DFT results

At the DFT-r2SCAN level, Ba4AmRu3O12 [C2/m] shows a DOS at EF with SOC of 0.26 per eV per atom.